DFT results

We ran r²SCAN+rVV10 with HSE06 band edges on the trigonal Ge2Sb2Te5(0001)/tetragonal BaTiO3(110) heterojunction and found that its valence offset (film less substrate) is 2.38 eV and its conduction offset (film less substrate) is -0.57 eV. When the strontium tin silicide Sr5SnSi2 [I4/mcm] is calculated with r2SCAN, the permittivity at 633 nm (ε1) is 15 and the permittivity at 633 nm (ε2) is 15. When intermetallic CoPd6Zn [P4/mmm] is calculated with r²SCAN with spin–orbit coupling, the magnetic anisotropy constant is 0.76 MJ/m³, the magnetic anisotropy energy is 0.54 meV per magnetic atom, the magnetic anisotropy field is 5.7 T, the magnetic hardness parameter is 2.91, the bound on the energy product is 22 kJ/m³ and the spin magnetisation is 0.34 T. When NaPO3 [P-1] is calculated with r2SCAN, the mean on site force constant (Na) is 57 N/m, the mean on site force constant (P) is 1036 N/m and the mean on site force constant (O) is 383 N/m. We ran HSE06 on Ta incorporated on the In site (Ta_{In}) in non-crystalline InGaZnO (atomic ratio In:Ga:Zn:O = 14.3:14.3:14.3:57.1) (remark: this method failed its lab check; a learned potential made the glass; often metastable; the carrier often lies away from the defect) and found that its standard deviation over sites of the transition level above valence band (+2/0) is 0.20 eV. We ran r2SCAN on the lanthanum platinum silver silicide La2Pt4AgSi3 [P-4m2] and found that its volume is 19.0 Å³/atom. We ran r²SCAN+rVV10 on the magnesium selenide MgSe [P-43m] and found that its formation energy is -1.29 eV/atom. As measured, MgSe (NaCl type (B1), Fm-3m) has a formation enthalpy of -272 kJ/mol (298 K). When intermetallic CsGa3 [I-4m2] (at 600 K) is calculated with r2SCAN, the frequency below which heat is carried in 100 nm grains (50%) is 39 cm-1 and the frequency below which heat is carried in 100 nm grains (90%) is 88 cm-1. We ran r²SCAN+U on the sodium indium plutonium chloride NaInPu2Cl8 [P2/m] and found that its mean Bader charge (Na) is 0.90 e, its mean Bader charge (In) is 0.83 e, its mean Bader charge (Pu) is 2.08 e and its mean Bader charge (Cl) is -0.73 e. When intermetallic Y5Cu4Ag [P4/mmm] is calculated with r2SCAN, the states at the Fermi level per eV per atom of its element (Y 4d) is 0.72, the states at the Fermi level per eV per atom of its element (Cu 3d) is 0.093 and the states at the Fermi level per eV per atom of its element (Ag 4d) is 0.050. When the scandium zirconium tin carbide ScZr3Sn2C2 [P3m1] is calculated with r2SCAN, the field gradient Vzz (Sc) is 1.51 ×10²¹ V/m², the field gradient's asymmetry (Sc) is 0.00, the quadrupole coupling size (Sc) is 8.04 MHz and the highest NQR line (Sc) is 1.72 MHz. We ran r²SCAN with HSE06 band edges on interstitial O (O_{i}) in Al4SiO8 [C2/m] and found that its zero phonon line (electron capture at charge 0) is 4.01 eV.